DFT results

compound  space group  system  method  result
LaMoN3  Ama2  -  r²SCAN  energy separation between the two highest valence bands 0.35 eV
chekhovichite (Bi2Te2O5(TeO3)2)  -  C_O defect, site 4e at 0.24 0.17 0.39  r2SCAN with HSE06 band edges  E_ZPL (electron capture, initial charge +3) 2.10 eV; E_rel (e⁻ capture at q = +3) 0.73 eV; mean phonon energy of the q → q − 1 electron-capture transition with q = +3 69 meV; classical barrier height E_b for radiationless electron capture at defect charge +3 0.65 eV; emission peak energy for radiative electron capture in charge state +3 1.37 eV; emission FWHM at room temperature for electron capture in charge state +3 0.56 eV